At the GGA-PBEsol level, Zn3Al in R-3m shows a formation energy of 0.02 eV/atom.
According to r2SCAN meta-GGA, Ni<sub>3</sub>AgSn<sub>3</sub> in No. 8 has a formation energy of -0.04 eV/atom.